VMoN2 (P-6m2) by PBEsol -> formation energy per atom -0.93 eV per atom
ordered Ta0.5Nb0.5N (P-6m2), superlattice with a 1 + 1 repeat by revPBE (remark: doubtful: it includes the strain energy of another functional's geometry) -> formation energy per atom -1.21 eV per atom
Ag2CuO3 (C2/c) by MACE-MPA-0 (machine-learned potential) -> formation energy per atom -0.39 eV per atom
Rb2K5ZnSn (P-6m2) by r2SCAN -> formation energy per atom -0.07 eV per atom
TaCoCuAl (P4mm) by PBE -> formation energy per atom -0.25 eV per atom
Li3CoF5 (P3) by r2SCAN+U -> formation energy per atom -2.88 eV per atom
lithium niobate-type magnesium metagermanate by r2SCAN+rVV10 -> formation energy per atom -2.34 eV per atom; vs measured: MgGeO3 (phase not stated): formation enthalpy = -1208.3 kJ/mol (298 K)
Mo5SiB2 (molybdenum borosilicide) (I4/mcm) by r2SCAN -> formation energy per atom -0.42 eV per atom
CaAu2 (I4/mmm) by PBEsol -> formation energy per atom -0.63 eV per atom
AgPtBr5 (P-1) by r2SCAN+rVV10 -> formation energy per atom -0.37 eV per atom
Li2SrCaH6 (Fm-3m) by r2SCAN+rVV10 -> formation energy per atom -0.60 eV per atom
Gd4CO4 (R-3m) by PBE -> formation energy per atom -2.60 eV per atom
KNaAg3F5 (R3m) by r2SCAN+U -> formation energy per atom -1.85 eV per atom
wurtzite boron antimonide by HSE06 -> formation energy per atom 0.30 eV per atom
LiScAl6 (Fm-3m) by optB88-vdW -> formation energy per atom -0.31 eV per atom
RbPbBiF6 (I4mm) by HSEsol -> formation energy per atom -2.52 eV per atom
LiZrIr2 (P6_3/mmc) by r2SCAN -> formation energy per atom -0.45 eV per atom
RbAlS2 (Fddd) by r2SCAN+rVV10 -> formation energy per atom -1.51 eV per atom
Cs2CaI4 (I4/mmm) by r2SCAN+rVV10 -> formation energy per atom -1.81 eV per atom
ScCo2Ge2 (I4/mmm) by PBEsol -> formation energy per atom -0.59 eV per atom
K3H (P-3m1) by r2SCAN+rVV10 -> formation energy per atom -0.10 eV per atom
CaSeO2 (P-1) by optB86b-vdW -> formation energy per atom -1.97 eV per atom
Rh2P (Fm-3m) by r2SCAN+rVV10 -> formation energy per atom -0.84 eV per atom
BaIrSiP3 (Cmcm) by r2SCAN -> formation energy per atom -0.54 eV per atom